DFT results

According to r2SCAN+rVV10, the orthorhombic SiSe2(010)/cubic ZnSe2(110) interface has an ideal work of separation of 0.237 J/m2, a minimum interfacial distance of 3.08 Å and a potential step due to the interface dipole of -0.319 eV.
According to r2SCAN+rVV10, the monoclinic SrNb2O6(010)/orthorhombic BaCl2(101) interface has an ideal work of separation of 0.704 J/m2, a minimum interfacial distance of 2.60 Å and a potential step due to the interface dipole of -0.407 eV.
According to r2SCAN+rVV10, Re(0001) on MgGa2O4(001) (spinel structure) (remark: this method failed a lab check: a work of adhesion's change between two substrates) has an ideal work of separation of 1.14 J/m2, an interfacial work of adhesion (bounded above by 2γ of the metal) of 1.14 J/m2 and a θc of 130 degrees.
According to r2SCAN+rVV10, the Ta2C(01−12) (anti-CdI2 structure)/Zn(0001) interface has an ideal work of separation of 3.03 J/m2, an interfacial work of adhesion (bounded above by 2γ of the metal) of 1.15 J/m2, a θc of 0 degrees and an interface spacing of 1.76 Å.
According to r2SCAN+rVV10, P-3m1 NiTe2(0001) on P4/mbm Hf3Ge2(110) has an ideal work of separation of 2.27 J/m2, a minimum interfacial distance of 2.66 Å and a contact potential difference Φ(film) − Φ(substrate) of 0.259 eV.
According to r2SCAN+rVV10, the cubic CdS(110)/rhombohedral KErTe2(10-11) interface has an ideal work of separation of 0.397 J/m2, a minimum interfacial distance of 2.75 Å and a potential step due to the interface dipole of 0.971 eV.
According to r2SCAN+rVV10, the orthorhombic GeSe(100)/tetragonal SnO2(101) interface, coincidence cell 2 has an ideal work of separation of 0.784 J/m2, a minimum interfacial distance of 1.91 Å and a potential step due to the interface dipole of -0.888 eV.
According to r2SCAN+rVV10, the hexagonal GaN(11-20)/orthorhombic BiVO4(010) interface has an ideal work of separation of 1.58 J/m2, a minimum interfacial distance of 1.88 Å and a potential step due to the interface dipole of -0.596 eV.